{"formula": "orthorhombic SrRuO3", "sg": "C2221, orthorhombic", "xc": "r2SCAN", "net magnetic moment per formula unit [μB]": 0.00}